First-principles data

r²SCAN+rVV10 gives amorphous Zr54Hf46 oxide (remark: a learned potential made the glass) an isochoric specific heat capacity from harmonic phonons at 500 K of 0.410 J/(g K) and an isochoric specific heat capacity from harmonic phonons at 600 K of 0.423 J/(g K).
r²SCAN+rVV10 predicts that amorphous 89SiO2–11TiO2 (mol%) (remark: a learned potential made the glass) has an isochoric specific heat capacity from harmonic phonons at 500 K of 0.947 J/(g K) and an isochoric specific heat capacity from harmonic phonons at 600 K of 1.01 J/(g K).